First-principles data

Pnnm FeP2(101) on P-4m2 InGaAs2(001) [zincblende (100)] by r²SCAN+rVV10 with HSE06 band edges => valence offset (film less substrate) -0.295 eV, conduction offset (film less substrate) 0.761 eV
YPtSb(100)/Si2N2O(010) heterointerface by r²SCAN+rVV10 with HSE06 band edges => valence offset (film less substrate) 2.94 eV, conduction offset (film less substrate) -3.06 eV
ZnTe(110)/Ba2TiO4(10-1) heterointerface by r²SCAN+rVV10 with HSE06 band edges => valence offset (film less substrate) 2.51 eV, conduction offset (film less substrate) -1.22 eV
AgBr(100)/perovskite CaSnO3(010) heterointerface by r²SCAN+rVV10 with HSE06 band edges => valence offset (film less substrate) 1.54 eV, conduction offset (film less substrate) -0.724 eV
Ge(111)/BaCu2Se2(101) heterointerface, fit 2 by r²SCAN+rVV10 with HSE06 band edges => valence offset (film less substrate) 0.649 eV, conduction offset (film less substrate) -0.370 eV
Cu2ZnSiTe4(110)/rhombohedral MoS2(0001) heterointerface by r²SCAN+rVV10 with HSE06 band edges => valence offset (film less substrate) 0.73 eV, conduction offset (film less substrate) 0.20 eV
Fm-3m RbCl(100) on P42/mnm SnO2(110) by r²SCAN+rVV10 with HSE06 band edges => valence offset (film less substrate) 1.24 eV, conduction offset (film less substrate) 4.68 eV
MgAl2Se4(0001)/CdTe(110) heterointerface by r²SCAN+rVV10 with HSE06 band edges => valence offset (film less substrate) 0.04 eV, conduction offset (film less substrate) 0.70 eV
P42/mcm AgTaF6(001) on I23 Bi12GeO20(100) by r²SCAN+rVV10 with HSE06 band edges => valence offset (film less substrate) -1.01 eV, conduction offset (film less substrate) 0.821 eV
RbF(100)/Rb2HgO2(001) heterointerface, fit 2 by r²SCAN+rVV10 with HSE06 band edges => valence offset (film less substrate) -3.38 eV, conduction offset (film less substrate) 0.969 eV
Sr3As4(010)/GaP(100) heterointerface by r²SCAN+rVV10 with HSE06 band edges => valence offset (film less substrate) 0.00943 eV, conduction offset (film less substrate) -1.07 eV
P21/c SrNb2O6(101) on P42/mnm GeO2(100) by r²SCAN+rVV10 with HSE06 band edges => valence offset (film less substrate) -0.174 eV, conduction offset (film less substrate) 0.586 eV
R-3c Al2O3(11-23) on Fm-3m MgS(100) by r²SCAN+rVV10 with HSE06 band edges => valence offset (film less substrate) -2.79 eV, conduction offset (film less substrate) 1.57 eV
LiZnN(110)/TaON(100) heterointerface by r²SCAN+rVV10 with HSE06 band edges => valence offset (film less substrate) 1.67 eV, conduction offset (film less substrate) 0.489 eV
CuBr(110)/Ga2AsP(100) [zincblende (110)] heterointerface by r²SCAN+rVV10 with HSE06 band edges (remark: not checked against measurements) => valence offset (film less substrate) -0.49 eV, conduction offset (film less substrate) -0.07 eV
Sr2Si(010)/rhombohedral Al2O3(0001) heterointerface, fit 2 by r²SCAN+rVV10 with HSE06 band edges => valence offset (film less substrate) 5.96 eV, conduction offset (film less substrate) -1.45 eV